Compound & Space group & Method & Hole mass (along b) [m_e] & Hole mass (along a) [m_e] & Hole mass (along c) [m_e] \\
\hline
Ba5GaRh2O11 & Pnma & r²SCAN & 5.2 & 10 & 12 \\